{"formula": "KCo₃FeP₃O₁₂", "sg": "Pnnm", "xc": "r²SCAN+U shifted to the HSE06 gap", "threshold energy for direct absorption of 1 per micrometer [eV]": 3.25, "calculated E_onset − E_g [eV]": 0.07, "threshold energy for direct absorption of 10 per micrometer [eV]": 6.36, "α at 589 nm (direct transitions only) [per μm]": 0.00, "maximum theoretical PV efficiency for a 0.5-micrometer-thick absorber (direct absorption only) [%]": 0.7}
{"formula": "C₃₈H₂₄Co₂N₆O₁₀", "sg": "P1̄", "xc": "r²SCAN+rVV10 shifted to the HSE06 gap", "threshold energy for direct absorption of 1 per micrometer [eV]": 3.35, "calculated E_onset − E_g [eV]": 0.02, "α at 589 nm (direct transitions only) [per μm]": 0.00, "maximum theoretical PV efficiency for a 0.5-micrometer-thick absorber (direct absorption only) [%]": 2.0}
{"formula": "BaCu(SeO4)2", "sg": "P-1", "xc": "r²SCAN shifted to the HSE06 gap", "threshold energy for direct absorption of 1 per micrometer [eV]": 4.24, "calculated E_onset − E_g [eV]": 0.06, "threshold energy for direct absorption of 10 per micrometer [eV]": 5.83, "α at 589 nm (direct transitions only) [per μm]": 0.00, "maximum theoretical PV efficiency for a 0.5-micrometer-thick absorber (direct absorption only) [%]": 0.0}
{"formula": "lithium orthotantalate (Li₃TaO₄)", "sg": "C2/m", "xc": "r²SCAN shifted to the HSE06 gap", "threshold energy for direct absorption of 1 per micrometer [eV]": 4.51, "calculated E_onset − E_g [eV]": 0.30, "threshold energy for direct absorption of 10 per micrometer [eV]": 6.02, "α at 589 nm (direct transitions only) [per μm]": 0.00, "maximum theoretical PV efficiency for a 0.5-micrometer-thick absorber (direct absorption only) [%]": 0.0}
{"formula": "ZnCaSrF₆", "sg": "P3̄1c", "xc": "r²SCAN shifted to the HSE06 gap", "threshold energy for direct absorption of 1 per micrometer [eV]": 8.79, "calculated E_onset − E_g [eV]": 0.99, "threshold energy for direct absorption of 10 per micrometer [eV]": 9.29, "α at 589 nm (direct transitions only) [per μm]": 0.00, "maximum theoretical PV efficiency for a 0.5-micrometer-thick absorber (direct absorption only) [%]": 0.0}
{"formula": "PbTl₃Rb₃Cl₈", "sg": "R3̄m", "xc": "r²SCAN+rVV10 shifted to the HSE06 gap", "threshold energy for direct absorption of 1 per micrometer [eV]": 4.75, "calculated E_onset − E_g [eV]": 0.27, "threshold energy for direct absorption of 10 per micrometer [eV]": 5.28, "α at 589 nm (direct transitions only) [per μm]": 0.00, "maximum theoretical PV efficiency for a 0.5-micrometer-thick absorber (direct absorption only) [%]": 0.0}
{"formula": "tetragonal LiMnO2", "sg": "I41/amd", "xc": "r²SCAN+U shifted to the HSE06 gap", "threshold energy for direct absorption of 1 per micrometer [eV]": 3.57, "calculated E_onset − E_g [eV]": 0.15, "α at 589 nm (direct transitions only) [per μm]": 0.00, "maximum theoretical PV efficiency for a 0.5-micrometer-thick absorber (direct absorption only) [%]": 1.0}
{"formula": "aluminum oxide (Al₂O₃)", "sg": "P2₁/m", "xc": "r²SCAN shifted to the HSE06 gap", "threshold energy for direct absorption of 1 per micrometer [eV]": 6.14, "calculated E_onset − E_g [eV]": 0.48, "threshold energy for direct absorption of 10 per micrometer [eV]": 7.59, "α at 589 nm (direct transitions only) [per μm]": 0.00, "maximum theoretical PV efficiency for a 0.5-micrometer-thick absorber (direct absorption only) [%]": 0.0}
{"formula": "C19H12N2O2", "sg": "C2221", "xc": "r²SCAN+rVV10 shifted to the HSE06 gap", "threshold energy for direct absorption of 1 per micrometer [eV]": 3.63, "calculated E_onset − E_g [eV]": 0.01, "threshold energy for direct absorption of 10 per micrometer [eV]": 4.10, "α at 589 nm (direct transitions only) [per μm]": 0.00, "maximum theoretical PV efficiency for a 0.5-micrometer-thick absorber (direct absorption only) [%]": 0.6}
{"formula": "ScK₃Si₂O₇", "sg": "P6₃/mmc", "xc": "r²SCAN shifted to the HSE06 gap", "threshold energy for direct absorption of 1 per micrometer [eV]": 6.39, "calculated E_onset − E_g [eV]": 1.14, "threshold energy for direct absorption of 10 per micrometer [eV]": 6.63, "α at 589 nm (direct transitions only) [per μm]": 0.00, "maximum theoretical PV efficiency for a 0.5-micrometer-thick absorber (direct absorption only) [%]": 0.0}
{"formula": "BiSmNa₂S₄", "sg": "P2/m", "xc": "r²SCAN shifted to the HSE06 gap", "remark": "4f levels left out", "threshold energy for direct absorption of 1 per micrometer [eV]": 3.02, "calculated E_onset − E_g [eV]": 0.36, "threshold energy for direct absorption of 10 per micrometer [eV]": 3.62, "α at 589 nm (direct transitions only) [per μm]": 0.00, "maximum theoretical PV efficiency for a 0.5-micrometer-thick absorber (direct absorption only) [%]": 4.1}
{"formula": "Rb10Se4S", "sg": "I4/m", "xc": "r²SCAN+rVV10 shifted to the HSE06 gap", "threshold energy for direct absorption of 1 per micrometer [eV]": 3.11, "calculated E_onset − E_g [eV]": 0.35, "threshold energy for direct absorption of 10 per micrometer [eV]": 3.68, "α at 589 nm (direct transitions only) [per μm]": 0.00, "maximum theoretical PV efficiency for a 0.5-micrometer-thick absorber (direct absorption only) [%]": 3.1}
{"formula": "Ni₂K₂RbF₇", "sg": "I4/mmm", "xc": "r²SCAN+U shifted to the HSE06 gap", "threshold energy for direct absorption of 1 per micrometer [eV]": 6.52, "calculated E_onset − E_g [eV]": 0.25, "threshold energy for direct absorption of 10 per micrometer [eV]": 6.63, "α at 589 nm (direct transitions only) [per μm]": 0.00, "maximum theoretical PV efficiency for a 0.5-micrometer-thick absorber (direct absorption only) [%]": 0.0}
{"formula": "K₂Rb₃CsF₆", "sg": "C2/m", "xc": "r²SCAN shifted to the HSE06 gap", "threshold energy for direct absorption of 1 per micrometer [eV]": 7.75, "calculated E_onset − E_g [eV]": 0.17, "threshold energy for direct absorption of 10 per micrometer [eV]": 8.71, "α at 589 nm (direct transitions only) [per μm]": 0.00, "maximum theoretical PV efficiency for a 0.5-micrometer-thick absorber (direct absorption only) [%]": 0.0}
{"formula": "MgIn2(BO3)2", "sg": "P-1", "xc": "r²SCAN shifted to the HSE06 gap", "threshold energy for direct absorption of 1 per micrometer [eV]": 4.13, "calculated E_onset − E_g [eV]": 0.67, "threshold energy for direct absorption of 10 per micrometer [eV]": 4.20, "α at 589 nm (direct transitions only) [per μm]": 0.00, "maximum theoretical PV efficiency for a 0.5-micrometer-thick absorber (direct absorption only) [%]": 0.0}
{"formula": "KLi3PbO4", "sg": "P-1", "xc": "r²SCAN shifted to the HSE06 gap", "threshold energy for direct absorption of 1 per micrometer [eV]": 3.16, "calculated E_onset − E_g [eV]": 0.16, "threshold energy for direct absorption of 10 per micrometer [eV]": 3.63, "α at 589 nm (direct transitions only) [per μm]": 0.00, "maximum theoretical PV efficiency for a 0.5-micrometer-thick absorber (direct absorption only) [%]": 3.0}
{"formula": "DyPbCsI₆", "sg": "P312", "xc": "r²SCAN+rVV10 shifted to the HSE06 gap", "remark": "4f levels left out", "threshold energy for direct absorption of 1 per micrometer [eV]": 4.01, "calculated E_onset − E_g [eV]": 0.01, "threshold energy for direct absorption of 10 per micrometer [eV]": 4.08, "α at 589 nm (direct transitions only) [per μm]": 0.00, "maximum theoretical PV efficiency for a 0.5-micrometer-thick absorber (direct absorption only) [%]": 0.0}
{"formula": "HfAt₂O₇", "sg": "Cmcm", "xc": "r²SCAN shifted to the HSE06 gap", "threshold energy for direct absorption of 1 per micrometer [eV]": 4.24, "calculated E_onset − E_g [eV]": 0.24, "threshold energy for direct absorption of 10 per micrometer [eV]": 4.53, "α at 589 nm (direct transitions only) [per μm]": 0.00, "maximum theoretical PV efficiency for a 0.5-micrometer-thick absorber (direct absorption only) [%]": 0.0}
{"formula": "AgCdAlF6", "sg": "P-31c", "xc": "r²SCAN shifted to the HSE06 gap", "threshold energy for direct absorption of 1 per micrometer [eV]": 4.73, "calculated E_onset − E_g [eV]": 0.66, "threshold energy for direct absorption of 10 per micrometer [eV]": 7.64, "α at 589 nm (direct transitions only) [per μm]": 0.00, "maximum theoretical PV efficiency for a 0.5-micrometer-thick absorber (direct absorption only) [%]": 0.0}
{"formula": "Zn₂BaF₆", "sg": "C2/m", "xc": "r²SCAN shifted to the HSE06 gap", "threshold energy for direct absorption of 1 per micrometer [eV]": 8.09, "calculated E_onset − E_g [eV]": 1.16, "threshold energy for direct absorption of 10 per micrometer [eV]": 8.52, "α at 589 nm (direct transitions only) [per μm]": 0.00, "maximum theoretical PV efficiency for a 0.5-micrometer-thick absorber (direct absorption only) [%]": 0.0}
{"formula": "C₄H₄CdN₄O₆", "sg": "P2₁/c", "xc": "r²SCAN+rVV10 shifted to the HSE06 gap", "threshold energy for direct absorption of 1 per micrometer [eV]": 4.89, "calculated E_onset − E_g [eV]": 0.62, "threshold energy for direct absorption of 10 per micrometer [eV]": 5.11, "α at 589 nm (direct transitions only) [per μm]": 0.00, "maximum theoretical PV efficiency for a 0.5-micrometer-thick absorber (direct absorption only) [%]": 0.0}
{"formula": "Ta₂Ba₂O₇", "sg": "C2/m", "xc": "r²SCAN shifted to the HSE06 gap", "threshold energy for direct absorption of 1 per micrometer [eV]": 6.24, "calculated E_onset − E_g [eV]": 0.54, "threshold energy for direct absorption of 10 per micrometer [eV]": 6.64, "α at 589 nm (direct transitions only) [per μm]": 0.00, "maximum theoretical PV efficiency for a 0.5-micrometer-thick absorber (direct absorption only) [%]": 0.0}